crystal & symmetry & functional & MLIP harmonic CV(298 K) [J/(mol K)] \\
\hline
In2Hf2Se12P2 & No. 2 & PET-MAD, harmonic, at constant volume, on a structure that the potential relaxed and DFT didn't & 423 \\